First-principles data

MACE-MPA-0 (machine-learned potential) gives cubic iridium antimonide (Ir<sub>2</sub>Sb) (No. 225) a lowest Γ-point phonon frequency excluding acoustic modes (imaginary reported as negative) of 140.0 cm⁻¹.